formula  functional  negative of the reaction energy for N2 uptake [eV per molecule]  first-step gravimetric N2 capacity [%]
hexagonal manganese monoantimonide  DFT-r2SCAN  1.52  5.3